Computed values

Crystal, Space group, Functional, Result
CuNb4S8, #216, GGA-PBEsol, cell volume V 949.5 Å³; number of atoms in the cell 52
Ge2N2O, Cmc21, GGA-PBEsol, cell volume V 277.0 Å³; number of atoms in the cell 20; volume per atom 13.85 Å³